crystal	symmetry	method	result
Ti2VIn	P4/mmm	r²SCAN	magnitude of e²qQ/h at the V site 6.03 MHz; highest-frequency V NQR line 1.29 MHz; EFG Vzz (In) -7.52 ×10²¹ V/m²; (Vxx − Vyy)/Vzz at the In site 0.00; magnitude of e²qQ/h at the In site 140 MHz; highest-frequency In NQR line 23.4 MHz
In₂Mo₂O₇(SeO₃)₂·H₂O	C2/c	r²SCAN	magnitude of e²qQ/h at the Mo site 6.31 MHz; highest-frequency Mo NQR line 1.70 MHz; EFG Vzz (H) 3.46 ×10²¹ V/m²; (Vxx − Vyy)/Vzz at the H site 0.10; magnitude of e²qQ/h at the H site 0.239 MHz; highest-frequency H NQR line 0.186 MHz
GdMgPd	P6̄2m	r²SCAN	magnitude of e²qQ/h at the Mg site 2.06 MHz; highest-frequency Mg NQR line 0.569 MHz
Sc₆Zr₂N	C2/c	r²SCAN	magnitude of e²qQ/h at the N site 0.166 MHz; highest-frequency N NQR line 0.163 MHz
MgZrTi	Cmcm	r²SCAN	magnitude of e²qQ/h at the Zr site 8.69 MHz; highest-frequency Zr NQR line 2.45 MHz; EFG Vzz (Ti) -0.21 ×10²¹ V/m²; (Vxx − Vyy)/Vzz at the Ti site 0.79; magnitude of e²qQ/h at the Ti site 1.27 MHz; highest-frequency Ti NQR line 0.253 MHz
Ba₂LaHfO₆	C2/m	r²SCAN	magnitude of e²qQ/h at the La site 17.8 MHz; highest-frequency La NQR line 3.73 MHz; EFG Vzz (Hf) -3.66 ×10²¹ V/m²; (Vxx − Vyy)/Vzz at the Hf site 0.55; magnitude of e²qQ/h at the Hf site 298 MHz; highest-frequency Hf NQR line 61.9 MHz
MgIn2GaSn2	Ibam	r²SCAN	magnitude of e²qQ/h at the In site 91.6 MHz; highest-frequency In NQR line 15.1 MHz; EFG Vzz (Ga) -1.48 ×10²¹ V/m²; (Vxx − Vyy)/Vzz at the Ga site 0.82; magnitude of e²qQ/h at the Ga site 6.12 MHz; highest-frequency Ga NQR line 3.39 MHz
NaMn₂InBr₆	C2/c	r2SCAN+U+rVV10	magnitude of e²qQ/h at the Mn site 19.0 MHz; highest-frequency Mn NQR line 5.33 MHz; EFG Vzz (In) -2.15 ×10²¹ V/m²; (Vxx − Vyy)/Vzz at the In site 0.89; magnitude of e²qQ/h at the In site 40.1 MHz; highest-frequency In NQR line 6.24 MHz
CsNa2Bi	P-3m1	r2SCAN+rVV10	magnitude of e²qQ/h at the Bi site 41.1 MHz; highest-frequency Bi NQR line 6.85 MHz
Zn₆InGa₂	P4/mmm	r²SCAN	magnitude of e²qQ/h at the Ga site 9.82 MHz; highest-frequency Ga NQR line 4.91 MHz
ScTiCu₄ZnGa	P4/mmm	r²SCAN	magnitude of e²qQ/h at the Ti site 6.97 MHz; highest-frequency Ti NQR line 1.49 MHz; EFG Vzz (Cu) -0.80 ×10²¹ V/m²; (Vxx − Vyy)/Vzz at the Cu site 0.76; magnitude of e²qQ/h at the Cu site 4.25 MHz; highest-frequency Cu NQR line 2.32 MHz
CuNiPtO₄	Imma	r2SCAN+U	magnitude of e²qQ/h at the Ni site 6.42 MHz; highest-frequency Ni NQR line 3.21 MHz
ordered Hf₀.₅Zr₀.₅In	Cmmm	r²SCAN	magnitude of e²qQ/h at the Zr site 22.3 MHz; highest-frequency Zr NQR line 6.65 MHz; EFG Vzz (In) -14.4 ×10²¹ V/m²; (Vxx − Vyy)/Vzz at the In site 0.01; magnitude of e²qQ/h at the In site 270 MHz; highest-frequency In NQR line 44.9 MHz
CrH₂Cl₆	C2/c	r2SCAN+U+rVV10	magnitude of e²qQ/h at the H site 0.154 MHz; highest-frequency H NQR line 0.116 MHz
Ba₄Sr₅Ca₄	I4/m	r²SCAN	magnitude of e²qQ/h at the Ca site 0.422 MHz; highest-frequency Ca NQR line 0.090 MHz
BaSr₂LaPt	P4/mmm	r²SCAN	magnitude of e²qQ/h at the Sr site 74.5 MHz; highest-frequency Sr NQR line 12.4 MHz; EFG Vzz (La) -9.54 ×10²¹ V/m²; (Vxx − Vyy)/Vzz at the La site 0.00; magnitude of e²qQ/h at the La site 47.5 MHz; highest-frequency La NQR line 10.2 MHz
Mn2ZnN	C2/m	r²SCAN	magnitude of e²qQ/h at the Zn site 13.9 MHz; highest-frequency Zn NQR line 4.06 MHz; EFG Vzz (N) 1.08 ×10²¹ V/m²; (Vxx − Vyy)/Vzz at the N site 0.31; magnitude of e²qQ/h at the N site 0.534 MHz; highest-frequency N NQR line 0.441 MHz
MnZrO₄	P2/c	r2SCAN+U	magnitude of e²qQ/h at the Zr site 50.1 MHz; highest-frequency Zr NQR line 14.4 MHz
TiCo₂Zn	P4/mmm	r²SCAN	magnitude of e²qQ/h at the Co site 20.4 MHz; highest-frequency Co NQR line 4.37 MHz; EFG Vzz (Zn) -1.49 ×10²¹ V/m²; (Vxx − Vyy)/Vzz at the Zn site 0.00; magnitude of e²qQ/h at the Zn site 4.39 MHz; highest-frequency Zn NQR line 1.32 MHz
Cu₂InCrO₄	P3̄m1	r2SCAN+U	magnitude of e²qQ/h at the In site 64.5 MHz; highest-frequency In NQR line 10.8 MHz; EFG Vzz (Cr) 2.40 ×10²¹ V/m²; (Vxx − Vyy)/Vzz at the Cr site 0.00; magnitude of e²qQ/h at the Cr site 8.72 MHz; highest-frequency Cr NQR line 4.36 MHz
TlPaGeO₅	C2/c	r²SCAN	magnitude of e²qQ/h at the Ge site 7.22 MHz; highest-frequency Ge NQR line 1.15 MHz
Mg₃Pt₃In₂	P6₃/mcm	r²SCAN	magnitude of e²qQ/h at the In site 16.6 MHz; highest-frequency In NQR line 2.77 MHz
ordered Ta₀.₅Nb₀.₅Mo₃	Amm2	r²SCAN	magnitude of e²qQ/h at the Nb site 9.55 MHz; highest-frequency Nb NQR line 1.57 MHz
Tl2CoGeO6	R3	r2SCAN+U	magnitude of e²qQ/h at the Ge site 2.22 MHz; highest-frequency Ge NQR line 0.370 MHz
ThAsTe	P4/nmm	r2SCAN+rVV10	magnitude of e²qQ/h at the As site 147 MHz; highest-frequency As NQR line 73.3 MHz; EFG Vzz (Te) -6.69 ×10²¹ V/m²; (Vxx − Vyy)/Vzz at the Te site 0.00
EuTiV2O8	C2	r²SCAN	magnitude of e²qQ/h at the Ti site 15.6 MHz; highest-frequency Ti NQR line 3.11 MHz; EFG Vzz (V) 0.99 ×10²¹ V/m²; (Vxx − Vyy)/Vzz at the V site 0.66; magnitude of e²qQ/h at the V site 1.25 MHz; highest-frequency V NQR line 0.255 MHz
Mg₈InBi₆	R3̄	r2SCAN+rVV10	magnitude of e²qQ/h at the Bi site 145 MHz; highest-frequency Bi NQR line 22.9 MHz
CrPdPt6	P4/mmm	r²SCAN	magnitude of e²qQ/h at the Pd site 39.7 MHz; highest-frequency Pd NQR line 11.9 MHz
Cs₅Nb₂S₄Cl₉	Immm	r2SCAN+rVV10	magnitude of e²qQ/h at the S site 31.7 MHz; highest-frequency S NQR line 16.0 MHz
Mg₃IrAl₃Si₂	P6̄2m	r²SCAN	magnitude of e²qQ/h at the Al site 4.81 MHz; highest-frequency Al NQR line 1.40 MHz
Sr₂NiIn₂Sn₄	I4/mmm	r²SCAN	magnitude of e²qQ/h at the In site 90.5 MHz; highest-frequency In NQR line 15.1 MHz; EFG Vzz (Sn) -4.96 ×10²¹ V/m²; (Vxx − Vyy)/Vzz at the Sn site 0.52
BaInF₅	C2/c	r²SCAN	magnitude of e²qQ/h at the In site 216 MHz; highest-frequency In NQR line 33.8 MHz